Zr6Pd2Au (110) (space group I4/mmm, tetragonal) | r²SCAN | surface energy: 1.8 J/m²
Rb6ZnTl6Ge6 (space group R-3), (01-12) surface | GGA-PBEsol (remark: perhaps lowered by a distortion) | surface energy: 0.2 J/m²
Fe4Ni5 (100) (space group I4/mmm, tetragonal) | r²SCAN | surface energy: 2.5 J/m²
WO(P2O7) (space group C2/m, monoclinic), (201) slab, terminated by O over 2 O, P (out of OP), half a layer of W, O (out of OP), 2 O and O | r2SCAN+rVV10 | surface energy: 1.0 J/m²
CuGeSiP3 (010) (space group Cm, monoclinic) | r2SCAN+rVV10 | surface energy: 1.0 J/m²
Zr2P (11-21) (space group P-62m, hexagonal) | r²SCAN | surface energy: 1.7 J/m²
Y3C (11-20) (space group R-3m, rhombohedral), 8.9 Å thick film | rMS-RPBEl (remark: doubtful: it includes the strain energy of another functional's geometry) | surface energy: 1.2 J/m²
cubic TiS2 (space group Fd-3m), (100) surface | r²SCAN | surface energy: 0.4 J/m²
CeN (111) (space group Fm-3m, cubic), terminated by half a layer of N over Ce | r²SCAN | surface energy: 1.7 J/m²
Ca3NdCu2Al2O10 (10-1) (space group P2_1, monoclinic) | r²SCAN | surface energy: 1.2 J/m²
BaNi3P2 (space group C2/m), (100) surface, 13.2 Å film | r²SCAN | surface energy: 1.2 J/m²
CuGaGeSiAs2P2 (10-1) (space group P1, triclinic) | r²SCAN (remark: may be polar) | surface energy: 1.0 J/m²
Fe2O2(TeO3) (space group P2_1/c, monoclinic), (111) slab | r2SCAN+U | surface energy: 0.7 J/m²
MnFe5Si4 (021) (space group Cmcm, orthorhombic) | r²SCAN | surface energy: 1.7 J/m²
pyroxene-type BiGaO3 (001) | r²SCAN | surface energy: 0.7 J/m²
RbSrRu4As4 (001) (space group P4/mmm, tetragonal), same facet, different termination | r²SCAN | surface energy: 0.6 J/m²
IrRhNi2 (100) (space group I-4m2, tetragonal), 7.2 Å thick film | r2SCAN+rVV10 | surface energy: 3.1 J/m²
Ca(OH)Cl (10-10) (space group P6_3mc, hexagonal) | r2SCAN+rVV10 | surface energy: 0.6 J/m²
α-Sr2P2O7 (100), terminated by O (out of SrO) over P, 2 O, O, Sr (out of SrO), 2 O, Sr, PO, PO, Sr, 2 O and SrO | r²SCAN | surface energy: 0.9 J/m²
Tl3S2 (001) (space group Pm, monoclinic) | r2SCAN+rVV10 | surface energy: 0.3 J/m²
Y2(CN2)3 (11-20) (space group R-3c, rhombohedral), terminated by CN2 (out of CN4) over 2 N (out of CN4) and 2 C | r²SCAN | surface energy: 0.7 J/m²
ordered Ga0.875Al0.125Sb (331) (space group F-43m, cubic) | r²SCAN (remark: may be polar) | surface energy: 0.7 J/m²
LaZn5 (11-21) (space group P6/mmm, hexagonal) | r²SCAN | surface energy: 1.1 J/m²
MnNi3Al2 (space group P-3m1), (0001) surface, ending in half a plane of Ni over Al | r²SCAN | surface energy: 2.1 J/m²